orthorhombic KV2S3 in Cmcm, no. 63 was studied in DFT (r2SCAN), where its energy above the convex hull equals 50 meV per atom, its E_coh equals 4.48 eV per atom, its D(E_F) equals 0.05 per eV per atom, its bare Sommerfeld coefficient equals 0.66 mJ/(mol K²) and its D_calc equals 3.07 g cm⁻³.
Sc2MoMn in P4mm was studied in DFT (r2SCAN), where its energy above the convex hull equals 162 meV per atom, its E_coh equals 4.12 eV per atom, its D(E_F) equals 0.97 per eV per atom, its bare Sommerfeld coefficient equals 9.12 mJ/(mol K²) and its D_calc equals 5.16 g cm⁻³.
Within r2SCAN+rVV10, tetragonal Ba2Ca2BiSbN in I4mm, no. 107 is found to have an energy above the convex hull of 64 meV per atom, an E_coh of 3.89 eV per atom, a D(E_F) of 0.49 per eV per atom, a bare Sommerfeld coefficient of 7.98 mJ/(mol K²), a D_calc of 5.33 g cm⁻³ and a formation enthalpy with spin-orbit coupling of -1.190 eV per atom.
Within DFT (r2SCAN), tetragonal ordered PtCd0.5Zn0.5 in P4/mmm, no. 123 is found to have an energy above the convex hull of 0.0 meV per atom, an E_coh of 4.00 eV per atom, a D(E_F) of 0.23 per eV per atom, a bare Sommerfeld coefficient of 1.06 mJ/(mol K²), a D_calc of 15.17 g cm⁻³ and a formation enthalpy with spin-orbit coupling of -0.491 eV per atom.
trigonal Mg2Ni12P7 in P-3, no. 147 was studied in DFT (r2SCAN), where its energy above the convex hull equals 10 meV per atom, its E_coh equals 4.52 eV per atom, its D(E_F) equals 0.67 per eV per atom, its bare Sommerfeld coefficient equals 33.0 mJ/(mol K²) and its D_calc equals 6.48 g cm⁻³.
hexagonal Sc10RuAl3 in P6_3/mmc, no. 194 was studied in DFT (r2SCAN), where its energy above the convex hull equals 6 meV per atom, its E_coh equals 4.45 eV per atom, its D(E_F) equals 0.73 per eV per atom, its bare Sommerfeld coefficient equals 24.2 mJ/(mol K²) and its D_calc equals 3.43 g cm⁻³.
YRuGe2 in P21/m was studied in DFT (r2SCAN), where its energy above the convex hull equals 55 meV per atom, its E_coh equals 5.22 eV per atom, its D(E_F) equals 0.32 per eV per atom, its bare Sommerfeld coefficient equals 3.04 mJ/(mol K²) and its D_calc equals 7.22 g cm⁻³.
Within DFT (r2SCAN), tetragonal Y5IrCu4 in P4/mmm, no. 123 is found to have an energy above the convex hull of 46 meV per atom, an E_coh of 4.68 eV per atom, a D(E_F) of 0.67 per eV per atom, a bare Sommerfeld coefficient of 15.8 mJ/(mol K²), a D_calc of 7.16 g cm⁻³ and a formation enthalpy with spin-orbit coupling of -0.348 eV per atom.
tetragonal Hf2ZrGa in P4/mmm, no. 123 was studied in DFT (r2SCAN), where its energy above the convex hull equals 93 meV per atom, its E_coh equals 5.60 eV per atom, its D(E_F) equals 0.72 per eV per atom, its bare Sommerfeld coefficient equals 6.76 mJ/(mol K²), its D_calc equals 10.74 g cm⁻³ and its formation enthalpy with spin-orbit coupling equals -0.281 eV per atom.
Within DFT (r2SCAN), monoclinic Y2Pt2Ge in C2/c, no. 15 is found to have an energy above the convex hull of 98 meV per atom, an E_coh of 5.88 eV per atom, a D(E_F) of 0.53 per eV per atom, a bare Sommerfeld coefficient of 6.25 mJ/(mol K²), a D_calc of 10.48 g cm⁻³ and a formation enthalpy with spin-orbit coupling of -1.165 eV per atom.
cubic Ca3Ir4Si4 in I-43m, no. 217 was studied in DFT (r2SCAN), where its energy above the convex hull equals 0.0 meV per atom, its E_coh equals 5.82 eV per atom, its D(E_F) equals 0.46 per eV per atom, its bare Sommerfeld coefficient equals 11.8 mJ/(mol K²), its D_calc equals 8.14 g cm⁻³ and its formation enthalpy with spin-orbit coupling equals -0.953 eV per atom.
Within DFT (r2SCAN), Ni2FeAl in Fm-3m is found to have an energy above the convex hull of 48 meV per atom, an E_coh of 4.74 eV per atom, a D(E_F) of 0.96 per eV per atom, a bare Sommerfeld coefficient of 9.08 mJ/(mol K²) and a D_calc of 7.17 g cm⁻³.
orthorhombic Ba2Cu2As3 in Cmcm, no. 63 was studied in r2SCAN+rVV10, where its energy above the convex hull equals 84 meV per atom, its E_coh equals 3.88 eV per atom, its D(E_F) equals 0.23 per eV per atom, its bare Sommerfeld coefficient equals 3.85 mJ/(mol K²) and its D_calc equals 6.00 g cm⁻³.
Mn2AsO6 in P321 was studied in r2SCAN+U, where its energy above the convex hull equals 16 meV per atom, its D(E_F) equals 0.05 per eV per atom, its bare Sommerfeld coefficient equals 1.08 mJ/(mol K²) and its D_calc equals 5.38 g cm⁻³.
tetragonal Bi2Cu2ScO4Se2 in I4/mmm, no. 139 was studied in r2SCAN+rVV10, where its energy above the convex hull equals 8 meV per atom, its E_coh equals 4.63 eV per atom, its D(E_F) equals 0.19 per eV per atom, its bare Sommerfeld coefficient equals 4.8 mJ/(mol K²), its D_calc equals 7.75 g cm⁻³ and its formation enthalpy with spin-orbit coupling equals -1.431 eV per atom.
rhombohedral Tl4Ce3MnSe8 in R-3m, no. 166 was studied in r2SCAN+rVV10, where its energy above the convex hull equals 22 meV per atom, its E_coh equals 4.30 eV per atom, its D(E_F) equals 0.89 per eV per atom, its bare Sommerfeld coefficient equals 33.6 mJ/(mol K²) and its D_calc equals 6.86 g cm⁻³.